Simulation summary

Task: estimate the r²SCAN result for C54 titanium disilicide.
Answer: unit cell volume 335.3 Å³ and number of formula units Z 8

Q: What does r2SCANh give for InAl2As3 (Cmc2_1)?
A: The unit cell volume is 585.1 Å³ and the number of formula units Z is 4.

Task: estimate the HISS result for Ti3Ag4 (I4/mmm).
Answer: unit cell volume 238.7 Å³, number of formula units Z 2 and volume per atom 17.05 Å³

Q: What does PET-MAD-S 1.6 (machine-learned potential) give for YLiAu4 (R3m)?
A: The unit cell volume (hexagonal axes) is 330.4 Å³ and the number of formula units Z is 3.